DFT results

## CsSe₂ in C2/c
r2SCAN+rVV10 results
per-atom electron population of the occupied Cs(5p) states: 6.0
barycentre of the filled part of the Cs 5p band referenced to the Fermi energy: -8.70 eV
per-atom electron population of the occupied Se(4p) states: 4.4
barycentre of the filled part of the Se 4p band referenced to the Fermi energy: -2.79 eV

## CsCu₃MnSe₄ in P2₁/m
r2SCAN results
per-atom electron population of the occupied Se(4p) states: 4.8
barycentre of the filled part of the Se 4p band referenced to the Fermi energy: -3.06 eV

## Rb2UO2Cl4 in C2/m
r2SCAN+rVV10 results
per-atom electron population of the occupied Rb(4p) states: 6.0
occupied Rb 4p band center relative to the valence band maximum: -8.47 eV
per-atom electron population of the occupied U(6d) states: 1.8
occupied U 6d band center relative to the valence band maximum: -2.77 eV
per-atom electron population of the occupied U(5f) states: 2.7
occupied U 5f band center relative to the valence band maximum: -1.67 eV

## PbCl₃F₄ in P-1
r2SCAN+rVV10 results
per-atom electron population of the occupied F(2p) states: 5.5
barycentre of the filled part of the F 2p band referenced to the Fermi energy: -4.26 eV

## Mg₆HfO₈ in Fm-3m
r2SCAN results
per-atom electron population of the occupied Hf(5d) states: 1.9
occupied Hf 5d band center relative to the valence band maximum: -3.31 eV
per-atom electron population of the occupied O(2p) states: 5.4
occupied O 2p band center relative to the valence band maximum: -1.92 eV

## LaNbO₃(TeO₃) in P-1
r2SCAN results
per-atom electron population of the occupied Te(5s) states: 1.4
occupied Te 5s band center relative to the valence band maximum: -7.94 eV
per-atom electron population of the occupied Te(5p) states: 1.9
occupied Te 5p band center relative to the valence band maximum: -4.27 eV
per-atom electron population of the occupied O(2p) states: 4.9
occupied O 2p band center relative to the valence band maximum: -2.34 eV

## Sr₂RhAgN in P4/mmm
r2SCAN results
per-atom electron population of the occupied Rh(4d) states: 8.1
barycentre of the filled part of the Rh 4d band referenced to the Fermi energy: -2.67 eV
per-atom electron population of the occupied Ag(4d) states: 9.9
barycentre of the filled part of the Ag 4d band referenced to the Fermi energy: -5.00 eV
per-atom electron population of the occupied N(2p) states: 4.3
barycentre of the filled part of the N 2p band referenced to the Fermi energy: -4.27 eV

## SrSn(AsO4)2 in C2/m
r2SCAN results
per-atom electron population of the occupied As(4p) states: 1.2
occupied As 4p band center relative to the valence band maximum: -4.51 eV
per-atom electron population of the occupied O(2p) states: 5.0
occupied O 2p band center relative to the valence band maximum: -2.28 eV

## HfAg₅ in C2/m
r2SCAN results
per-atom electron population of the occupied Hf(5d) states: 3.1
barycentre of the filled part of the Hf 5d band referenced to the Fermi energy: -2.44 eV
per-atom electron population of the occupied Ag(4d) states: 9.8
barycentre of the filled part of the Ag 4d band referenced to the Fermi energy: -5.07 eV

## BaMn₂Ge₂ in I4/mmm
r2SCAN results
per-atom electron population of the occupied Ge(4p) states: 3.7
barycentre of the filled part of the Ge 4p band referenced to the Fermi energy: -2.51 eV

## Rh₂InSn in P4/mmm
r2SCAN results
per-atom electron population of the occupied Sn(5s) states: 1.2
barycentre of the filled part of the Sn 5s band referenced to the Fermi energy: -8.78 eV
per-atom electron population of the occupied Sn(5p) states: 2.5
barycentre of the filled part of the Sn 5p band referenced to the Fermi energy: -4.65 eV

## Sr2YPd4Ge3 in P-4m2
r2SCAN results
per-atom electron population of the occupied Y(4d) states: 2.1
barycentre of the filled part of the Y 4d band referenced to the Fermi energy: -2.46 eV
per-atom electron population of the occupied Pd(4d) states: 9.3
barycentre of the filled part of the Pd 4d band referenced to the Fermi energy: -3.45 eV
per-atom electron population of the occupied Ge(4s) states: 1.5
barycentre of the filled part of the Ge 4s band referenced to the Fermi energy: -8.78 eV

## KLiMgBr₄ in P2₁/m
r2SCAN+rVV10 results
per-atom electron population of the occupied K(3p) states: 6.0
occupied K 3p band center relative to the valence band maximum: -12.18 eV
per-atom electron population of the occupied Br(4p) states: 5.7
occupied Br 4p band center relative to the valence band maximum: -1.35 eV

## C₇H₇ClCoN₂O₄ in C2/c
r2SCAN+rVV10 results
per-atom electron population of the occupied N(2p) states: 2.7
occupied N 2p band center relative to the valence band maximum: -6.93 eV
per-atom electron population of the occupied H(1s) states: 0.6
occupied H 1s band center relative to the valence band maximum: -7.46 eV
per-atom electron population of the occupied Cl(3p) states: 5.7
occupied Cl 3p band center relative to the valence band maximum: -2.37 eV

## Na3Ag3W2O6F6 in R-3
r2SCAN results
per-atom electron population of the occupied Ag(4d) states: 9.9
occupied Ag 4d band center relative to the valence band maximum: -1.54 eV
per-atom electron population of the occupied W(5d) states: 3.1
occupied W 5d band center relative to the valence band maximum: -5.31 eV
per-atom electron population of the occupied O(2p) states: 4.8
occupied O 2p band center relative to the valence band maximum: -3.52 eV

## Ti₂MoIn in P4/mmm
r2SCAN results
per-atom electron population of the occupied In(5p) states: 2.5
barycentre of the filled part of the In 5p band referenced to the Fermi energy: -2.68 eV